DFT results

Hf2CN [R-3m, no. 166], gap: HSE06, wavelength: 220, period: 114, width: 34, height: 171 by r2SCAN, with independent particles => Re(ñ) of the film at 220 nm 2.71, thin-film extinction coefficient (k) at λ = 220 nm 1.41